First-principles data

KAuBr₄ (space group P2₁/c, No. 14)
functional: r2SCAN
magnetic moment: 0.00 μB per formula unit

silver(I) cyanate (space group P2₁/m, No. 11)
functional: r²SCAN+rVV10
magnetic moment: 0.00 μB per formula unit

Y₇In₃O₂ (space group Cmmm, No. 65)
functional: r2SCAN
magnetic moment: 0.00 μB per formula unit

Ba₂MnSe₄ (space group Fmmm, No. 69)
functional: PBEsol
remark: not the ground state
magnetic moment: 0.00 μB per formula unit

TiCoNi₂ (space group P4/mmm, No. 123)
functional: LAK
remark: doubtful
magnetic moment: 0.87 μB per formula unit

MgFe6Sn6 (space group Immm)
functional: r2SCAN
magnetic moment: 0.00 μB per formula unit

MgGeAs2 (space group I-42d)
functional: r²SCAN+rVV10
magnetic moment: 0.00 μB per formula unit

CrPt₂Al₄ (space group R-3m, No. 166)
functional: PBEsol+SOC
magnetic moment: 0.00 μB per formula unit

SrCa₂SiO₅ (space group P2₁/c, No. 14)
functional: r2SCAN
magnetic moment: 0.00 μB per formula unit

RbNiCrF₆ (space group P312, No. 149)
functional: r²SCAN+U
magnetic moment: 1.00 μB per formula unit

MgZn₂Cr₃O₈ (space group R-3m, No. 166)
functional: r²SCAN+U
magnetic moment: 8.00 μB per formula unit

Ca₃PtO₆ (space group R-3, No. 148)
functional: r2SCAN
magnetic moment: 2.0 μB per formula unit

K2TcBr6 (space group Fm-3m)
functional: r²SCAN+rVV10
magnetic moment: 0.00 μB per formula unit

Pa6NpN12 (space group R-3)
functional: r2SCAN
magnetic moment: 0.00 μB per formula unit

NpTe (space group Fm-3m)
functional: r²SCAN+rVV10
magnetic moment: 0.00 μB per formula unit

AgNiO2 (space group C2/m)
functional: r2SCAN
remark: the magnetic order is undecided
magnetic moment: 1.0 μB per formula unit